Calculated properties

PBEsol, with the gap widened to HSE06's predicts that orthorhombic ordered CdTe0.25Se0.75 [#25] has an ε∞ (scissor-corrected to the HSE06 gap) of 6.7 and a static relative permittivity εr with the bandgap opened to match HSE06 of 10.1.

PBEsol, with the gap widened to HSE06's gives orthorhombic Al2ZnGeN4 [#31] (carriers: both) an ε∞ (scissor-corrected to the HSE06 gap) of 4.6 and a static relative permittivity εr with the bandgap opened to match HSE06 of 8.7.